DFT results

According to PET-MAD, by classical dynamics, YB₂C (Pbam) (temperature: 3200) has a mean linear thermal expansion from 300 K to 3200 K in dynamics under a universal potential of 10.3 10⁻⁶/K.